Calculated properties

- Sn3Mg2Se2Te3 in Immm: HSE volume of the unit cell (20 atoms) 557.5 Å³, volume per atom 27.88 Å³